PBEsol+DMFT predicts that Zr2Co2NiPd (space group C2/m) has a calculated energy band gap of 0.0 eV. In the lab, SrNb2O6 (P21/c) shows a static permittivity of 20.1 (ceramic, at microwave frequency). r2SCANh predicts that monoclinic SrNb2O6 has a static relative permittivity of 30. HSE06+SOC predicts that electrons in KNaS2O7 (space group P-1, no. 2) has a maximum PF/τ at 300 K of 3.1 ×10¹⁰ W/(m K² s), a maximum PF/τ at 600 K of 8.7 ×10¹⁰ W/(m K² s) and a maximum PF/τ at 900 K of 16 ×10¹⁰ W/(m K² s). optB86b-vdW gives Pu (010) (space group Fddd, no. 70) (6.9 Å film) a N(E) within ~0.2 eV of EF of 3.100 states/eV per atom. r2SCAN+U+rVV10 predicts that MnGaICl4 (space group C2/m, no. 12) has a formation energy of -1.2 eV atom⁻¹. optB88-vdW gives Ag_Mg in MgCd2HgTe4 (space group Pm, no. 6) (1 in 4) (remark: doubtful: it includes the strain energy of another functional's geometry) a substitution energy of 2.3 eV. HSE06+SOC gives clinosafflorite (CoAs2) a Seebeck coeff. (intrinsic, 3rd most conductive direction, 300 K) of 380 μV/K, a Seebeck coeff. (intrinsic, 3rd most conductive direction, 600 K) of 210 μV/K and a Seebeck coeff. (intrinsic, 3rd most conductive direction, 900 K) of 164 μV/K. r²SCAN gives Zr3Al2 (space group P4/mbm) a Zr 4d electron count per atom (filled states) of 3.1, an occupied Zr 4d band centre relative to EF of -1.29 eV, an Al 3p electron count per atom (filled states) of 2.3 and an occupied Al 3p band centre relative to EF of -2.05 eV. r2SCAN+rVV10 predicts that CaAgSbTe3 (space group P21/m) has a ⟨V_Bader⟩(Ag) of 20.9 Å^3, a ⟨V_Bader⟩(Ca) of 15.4 Å^3, a ⟨V_Bader⟩(Sb) of 24.4 Å^3 and a ⟨V_Bader⟩(Te) of 39.5 Å^3. MACE-MPA-0 (machine-learned potential) predicts that Ca4Mn3Zn (space group Pmm2, no. 25) has a cell volume per atom of 26 Å³/atom. r²SCAN gives Cu14AuGa (space group Amm2) a Ga 4p electron count per atom (filled states) of 2.9 and an occupied Ga 4p band centre relative to EF of -4.42 eV. r²SCAN predicts that RhPdP (space group F-43m, no. 216) has a plasma energy of 5.41 eV, a root mean square (RMS) electron velocity on the Fermi surface of 5.48 ×10⁵ m/s and a ρ·λ of 11.4 ×10⁻¹⁶ Ω m². r²SCAN predicts that VFeIrPt (space group Pmmm, no. 47) has a cell volume per atom of 14 Å³/atom. r2SCAN+U+rVV10 predicts that ZnMn3O7 (space group R-3) has a rate of change of the band gap with pressure of 16.6 meV/GPa, a calculated band-gap deformation potential dE_g/d ln V of -1.70 eV, a calculated volume deformation potential of the minimum direct band gap of -2.32 eV, a d ln M/d ln V of 0.24 and a bulk modulus B of 103 GPa. r2SCAN+U predicts that Rb3Ca2UO6 (space group C2/m, no. 12) has a mean atoms-in-molecules (AIM) charge on Rb of 0.81 e, a mean atoms-in-molecules (AIM) charge on Ca of 1.56 e, a mean atoms-in-molecules (AIM) charge on U of 2.71 e and a mean atoms-in-molecules (AIM) charge on O of -1.38 e. PET-OMat-S (machine-learned potential) gives CaLaCu2Si4 (space group Amm2) a lowest zone-center optical phonon frequency (negative if imaginary) of -26.92 cm-1.